Computed values

Within r2SCAN meta-GGA, SrHgCd2F8 [Pmmm] is found to have a field gradient Vzz (Sr) of -2.21 ×10²¹ V/m², a field gradient's asymmetry (Sr) of 0.18, a quadrupole coupling size (Sr) of 16.3 MHz, a highest NQR line (Sr) of 2.71 MHz, a field gradient Vzz (Cd) of 1.21 ×10²¹ V/m² and a field gradient's asymmetry (Cd) of 0.48.
Within r2SCAN meta-GGA, Pd3Pt3B2 [Cmcm] is found to have a field gradient Vzz (B) of -0.65 ×10²¹ V/m², a field gradient's asymmetry (B) of 0.32, a quadrupole coupling size (B) of 0.637 MHz and a highest NQR line (B) of 0.324 MHz.
Li2BeCl4 [I-42m] was studied in r2SCAN meta-GGA, where its field gradient Vzz (Li) equals 0.027 ×10²¹ V/m², its field gradient's asymmetry (Li) equals 0.00, its quadrupole coupling size (Li) equals 0.026 MHz, its highest NQR line (Li) equals 0.013 MHz, its field gradient Vzz (Be) equals 0.01 ×10²¹ V/m² and its field gradient's asymmetry (Be) equals 0.00.
YZrB4 [P6/mmm] was studied in r2SCAN meta-GGA, where its field gradient Vzz (Y) equals -0.64 ×10²¹ V/m², its field gradient's asymmetry (Y) equals 0.00, its field gradient Vzz (Zr) equals 3.84 ×10²¹ V/m², its field gradient's asymmetry (Zr) equals 0.00, its quadrupole coupling size (Zr) equals 16.3 MHz and its highest NQR line (Zr) equals 4.90 MHz.
Within r2SCAN+U, TlSn2VF8 [P-1] is found to have a field gradient Vzz (Tl) of 13.1 ×10²¹ V/m², a field gradient's asymmetry (Tl) of 0.69, a field gradient Vzz (Sn) of -22.4 ×10²¹ V/m², a field gradient's asymmetry (Sn) of 0.41, a field gradient Vzz (V) of -7.30 ×10²¹ V/m² and a field gradient's asymmetry (V) of 0.20.
Y2Ru2Ge [C2/c] was studied in r2SCAN meta-GGA, where its field gradient Vzz (Ge) equals -10.4 ×10²¹ V/m², its field gradient's asymmetry (Ge) equals 0.06, its quadrupole coupling size (Ge) equals 49.1 MHz and its highest NQR line (Ge) equals 8.19 MHz.
Sr3CaMn2Ti2O12 [Cmm2] was studied in r2SCAN+U, where its field gradient Vzz (Ca) equals -0.24 ×10²¹ V/m², its field gradient's asymmetry (Ca) equals 0.00, its quadrupole coupling size (Ca) equals 0.233 MHz and its highest NQR line (Ca) equals 0.050 MHz.
Within r2SCAN+U, PbBi2Fe2TiO9 [Cmm2] is found to have a field gradient Vzz (Pb) of -14.7 ×10²¹ V/m², a field gradient's asymmetry (Pb) of 0.18, a field gradient Vzz (Bi) of -25.8 ×10²¹ V/m², a field gradient's asymmetry (Bi) of 0.15, a quadrupole coupling size (Bi) of 263 MHz and a highest NQR line (Bi) of 43.7 MHz.
Within r2SCAN+U, Sr3CoTi2O9 [P-3m1] is found to have a field gradient Vzz (Co) of 13.6 ×10²¹ V/m², a field gradient's asymmetry (Co) of 0.06, a quadrupole coupling size (Co) of 138 MHz, a highest NQR line (Co) of 29.5 MHz, a field gradient Vzz (Ti) of -0.122 ×10²¹ V/m² and a field gradient's asymmetry (Ti) of 0.18.
Within r2SCAN meta-GGA, Pt2BiTe [P-6m2] is found to have a field gradient Vzz (Bi) of 13.8 ×10²¹ V/m², a field gradient's asymmetry (Bi) of 0.00, a quadrupole coupling size (Bi) of 140 MHz, a highest NQR line (Bi) of 23.4 MHz, a field gradient Vzz (Te) of -11.8 ×10²¹ V/m² and a field gradient's asymmetry (Te) of 0.00.
Ac2Zn6Si3 [P-62m] was studied in r2SCAN meta-GGA, where its field gradient Vzz (Ac) equals -5.14 ×10²¹ V/m², its field gradient's asymmetry (Ac) equals 0.00, its field gradient Vzz (Si) equals 1.82 ×10²¹ V/m² and its field gradient's asymmetry (Si) equals 0.04.
Within r2SCAN meta-GGA, TlBaO2Br [Cmcm] is found to have a field gradient Vzz (Br) of 6.12 ×10²¹ V/m², a field gradient's asymmetry (Br) of 0.42, a quadrupole coupling size (Br) of 45.7 MHz, a highest NQR line (Br) of 23.5 MHz, a field gradient Vzz (O) of 17.0 ×10²¹ V/m² and a field gradient's asymmetry (O) of 0.00.
Cs2SiPo3 [C2/m] was studied in r2SCAN+rVV10, where its field gradient Vzz (Si) equals -2.46 ×10²¹ V/m² and its field gradient's asymmetry (Si) equals 0.67.
Within r2SCAN meta-GGA, Ca2Pt2P [C2/c] is found to have a field gradient Vzz (Ca) of -3.17 ×10²¹ V/m², a field gradient's asymmetry (Ca) of 0.89, a quadrupole coupling size (Ca) of 3.13 MHz, a highest NQR line (Ca) of 0.614 MHz, a field gradient Vzz (P) of 3.52 ×10²¹ V/m² and a field gradient's asymmetry (P) of 0.76.
Within r2SCAN meta-GGA, TiCo4Ge6 [I-42m] is found to have a field gradient Vzz (Ti) of 1.51 ×10²¹ V/m², a field gradient's asymmetry (Ti) of 0.00, a quadrupole coupling size (Ti) of 9.03 MHz, a highest NQR line (Ti) of 1.93 MHz, a field gradient Vzz (Co) of -2.66 ×10²¹ V/m² and a field gradient's asymmetry (Co) of 0.33.
Zr3Rh2PtAl3 [P-62m] was studied in r2SCAN meta-GGA, where its field gradient Vzz (Zr) equals 3.80 ×10²¹ V/m², its field gradient's asymmetry (Zr) equals 0.61, its quadrupole coupling size (Zr) equals 16.2 MHz, its highest NQR line (Zr) equals 4.56 MHz, its field gradient Vzz (Rh) equals 18.4 ×10²¹ V/m² and its field gradient's asymmetry (Rh) equals 0.00.
Within r2SCAN meta-GGA, LaY2Al [P4/mmm] is found to have a field gradient Vzz (Al) of -1.53 ×10²¹ V/m², a field gradient's asymmetry (Al) of 0.00, a quadrupole coupling size (Al) of 5.42 MHz and a highest NQR line (Al) of 1.63 MHz.
Ag2In2GeSe6 [Cc] was studied in r2SCAN+rVV10, where its field gradient Vzz (Ge) equals -1.08 ×10²¹ V/m², its field gradient's asymmetry (Ge) equals 0.85, its quadrupole coupling size (Ge) equals 5.13 MHz and its highest NQR line (Ge) equals 0.802 MHz.
Within r2SCAN+rVV10, La2FeC [Immm] is found to have a field gradient Vzz (La) of 13.2 ×10²¹ V/m², a field gradient's asymmetry (La) of 1, a quadrupole coupling size (La) of 65.6 MHz, a highest NQR line (La) of 12.6 MHz, a field gradient Vzz (Fe) of -12.0 ×10²¹ V/m² and a field gradient's asymmetry (Fe) of 0.05.
Sr2FeInO5 [Cmc2_1] was studied in r2SCAN+U, where its field gradient Vzz (Fe) equals 3.85 ×10²¹ V/m², its field gradient's asymmetry (Fe) equals 0.04, its field gradient Vzz (In) equals 9.69 ×10²¹ V/m², its field gradient's asymmetry (In) equals 0.91, its quadrupole coupling size (In) equals 181 MHz and its highest NQR line (In) equals 28.0 MHz.
La2YCoIn [P4/mmm] was studied in r2SCAN meta-GGA, where its field gradient Vzz (La) equals 24.2 ×10²¹ V/m², its field gradient's asymmetry (La) equals 0.54, its quadrupole coupling size (La) equals 121 MHz, its highest NQR line (La) equals 25.0 MHz, its field gradient Vzz (Y) equals -10.2 ×10²¹ V/m² and its field gradient's asymmetry (Y) equals 0.00.
Within r2SCAN meta-GGA, calcium orthoborate [P-1] is found to have a field gradient Vzz (B) of 2.70 ×10²¹ V/m², a field gradient's asymmetry (B) of 0.19, a quadrupole coupling size (B) of 2.65 MHz and a highest NQR line (B) of 1.33 MHz.
Within r2SCAN+rVV10, Cu2Sn3Cl8 [C2/m] is found to have a field gradient Vzz (Cu) of 7.67 ×10²¹ V/m², a field gradient's asymmetry (Cu) of 0.09, a quadrupole coupling size (Cu) of 40.8 MHz and a highest NQR line (Cu) of 20.4 MHz.
TiP4O12 [Pbcn] was studied in r2SCAN meta-GGA, where its field gradient Vzz (Ti) equals -3.49 ×10²¹ V/m², its field gradient's asymmetry (Ti) equals 0.39, its quadrupole coupling size (Ti) equals 20.8 MHz and its highest NQR line (Ti) equals 4.39 MHz.